DFT results

the ditantalum nitride (11-2-1)/lead(II) oxide (100) interface was studied in r2SCAN+rVV10 with HSE06 band edges (remark: this method failed a lab check: a barrier's change between two metals on one substrate), where its electron barrier equals 0.20 eV and its hole barrier equals 2.70 eV. Within r²SCAN, HgCd4O5 [C2/m] is found to have a rms displacement along one axis at 0 K (Hg) of 0.034 Å, a rms displacement along one axis at 0 K (Cd) of 0.037 Å and a rms displacement along one axis at 0 K (O) of 0.063 Å. C4H9NO4Se [Pc, #7] was studied in HISS, where its calculated band gap equals 5.77 eV. Within r²SCAN, Mg3PdSn [Pmma, #51] is found to have a volume of 20.6 Å³ per atom. Ga3AlAs4 [P3m1, #156] (carriers: electrons, level: amset-hse06, length: 16, thickness: 5, oxide: 1, gates: 2, supply: 0.7, off: -8) was studied in DEVSIM, from AMSET on HSE06's bands, where its on-current of the n-type transistor equals 1486 μA/μm. Within r²SCAN, CaZnAl [C2/m, #12] is found to have an elastic constant (C46) of 12.8 GPa. Within PBEsol, InGaSbN [P4/nmm, #129] is found to have a lowest optical phonon at the zone centre (negative if imaginary) of 25.79 cm⁻¹. Within r2SCAN+U+rVV10, Ni(NH3)2Br2 [C2/m, #12] is found to have an elastic constant (C46) of 3.2 GPa. Pd5AlSb [P4/mmm, #123] was studied in r²SCAN, where its electrons per atom (filled shells, Pd 4d) equals 9.4, its band centre from the Fermi level (filled shells, Pd 4d) equals -2.98 eV, its electrons per atom (filled shells, Al 3p) equals 2.1, its band centre from the Fermi level (filled shells, Al 3p) equals -3.19 eV, its electrons per atom (filled shells, Sb 5s) equals 1.6 and its band centre from the Fermi level (filled shells, Sb 5s) equals -9.94 eV. CaMgZn [I4mm, #107] was studied in PBEsol, where its lowest optical phonon at the zone centre (negative if imaginary) equals 139.1 cm⁻¹, its resistivity from phonons at 300 K (in the basal plane) equals 15.92 μΩ cm, its resistivity from phonons at 300 K (along c) equals 14.42 μΩ cm, its electron-phonon coupling constant λ equals 0.412 and its electrons' mean free path at 300 K equals 8.833 nm. Within r²SCAN, Y2NiCu [Amm2, #38] is found to have a mean Bader basin volume (Y) of 17.3 Å³, a mean Bader basin volume (Ni) of 24.6 Å³ and a mean Bader basin volume (Cu) of 23.8 Å³. Within r2SCAN+U, Cs2BaNpF8 [I-4m2, #119] is found to have a sizes of spin moments (with spin-orbit coupling, Np) of 2.54 μB and a net spin moment (with spin-orbit coupling) of 2.88 μB per formula unit. full-Heusler TiRu2Al was studied in r²SCAN, where its density equals 8.297 g/cm³, its mean distance to the nearest neighbour equals 2.621 Å, its lattice constant a equals 6.053 Å and its mean distance from the Ru site to its 12 nearest neighbours equals 2.756 Å. Within r²SCAN, YCu3S3 [R-3, #148] is found to have a mean electron effective mass of 0.84 electron masses. HoScS3 [Pnma, #62] was studied in r²SCAN, where its electrons per atom (filled shells, Ho 5d) equals 1.8, its electrons per atom (filled shells, Sc 3d) equals 1.6, its electrons per atom (filled shells, S 3p) equals 4.8 and its band centre from the valence band top (filled shells, S 3p) equals -2.27 eV. Within HSE06, Li2CdIrF8 [Cmmm, #65] is found to have a calculated least direct gap of 2.15 eV. Within r2SCAN+U, MgNiF4 [I41md, #109] (at 600 K) is found to have a lattice thermal conductivity within one 100 nm grain (a) of 4.9 W/(m K), a lattice thermal conductivity within one 100 nm grain (b) of 4.9 W/(m K) and a lattice thermal conductivity within one 100 nm grain (c) of 6.7 W/(m K). amorphous SiO2/HfO2 with a mixed-oxide dipole layer (50% Sc, 50% Sr) was studied in r²SCAN (remark: a learned potential made the glass), where its threshold shift equals -0.715 V, its added thickness equals 2.29 Å and its energy per cation from its crystalline oxide equals -0.525 eV. Within HSE06, Br substituting for Cl in a sheet of ScOCl (1 in 8) is found to have a calculated widest gap near the Fermi level of 5.463 eV and a calculated gap between filled and empty levels of 5.463 eV. Within MS1, L10 CoNi (started as Cmmm) is found to have a volume of 10.6 Å³ per atom. Within r²SCAN, BaBiPuO6 [P-31c, #163] is found to have a net magnetic moment of 0.00 μB per atom. FeAuAl2 [P4/mmm, #123] was studied in r²SCAN, where its interband ε2 (3 eV) equals 19 and its interband ε2 (5 eV) equals 8.7. ZrTi2Ni2Pd2As4 [Pm, #6] was studied in HSE06+SOC, where its undoped Seebeck coefficient (third, 300 K) equals 0 μV/K, its undoped Seebeck coefficient (third, 600 K) equals -1 μV/K and its undoped Seebeck coefficient (third, 900 K) equals -15 μV/K. ScRuIrSi [F-43m, #216] was studied in r²SCAN, where its formation energy equals -0.89 eV per atom.